r²SCAN gives BaBi(SeO3)2Cl [Cmc21, orthorhombic] (remark: signs depend on the cell's orientation) an electrons' part of the Pockels coefficient (r33) of -1.76 pm/V, an electrons' part of the Pockels coefficient (r51) of 0.39 pm/V, an electrons' part of the Pockels coefficient (r42) of 0.51 pm/V, an electrons' part of the Pockels coefficient (r23) of 0.52 pm/V and an electrons' part of the Pockels coefficient (r13) of 0.35 pm/V.